r2SCAN run on tetragonal YZnGa3 (I4mm) finished: formation energy relative to the convex hull = 43 meV/atom, crystal binding energy relative to isolated atoms = 3.28 eV/atom, total density of states (TDOS) at EF = 0.16 per eV per atom, unenhanced Sommerfeld coefficient γ = 1.95 mJ/(mol K²), ρ_calc = 6.54 g cm⁻³
r2SCAN run on orthorhombic LaInGaSn (Pmmm) finished: formation energy relative to the convex hull = 70 meV/atom, crystal binding energy relative to isolated atoms = 3.66 eV/atom, total density of states (TDOS) at EF = 0.45 per eV per atom, unenhanced Sommerfeld coefficient γ = 4.24 mJ/(mol K²), ρ_calc = 7.17 g cm⁻³, energy of formation including the spin-orbit interaction = -0.558 eV/atom
PBEsol+DMFT run on MnP-type nickel monogermanide (NiGe) finished: Sommerfeld coefficient γ = 1.380 mJ/(mol K²)
r2SCAN+rVV10 run on monoclinic Tl2Cr2GeTe6 (C2/m) finished: formation energy relative to the convex hull = 45 meV/atom, crystal binding energy relative to isolated atoms = 3.15 eV/atom, total density of states (TDOS) at EF = 0.29 per eV per atom, unenhanced Sommerfeld coefficient γ = 7.6 mJ/(mol K²), ρ_calc = 6.93 g cm⁻³, energy of formation including the spin-orbit interaction = -0.284 eV/atom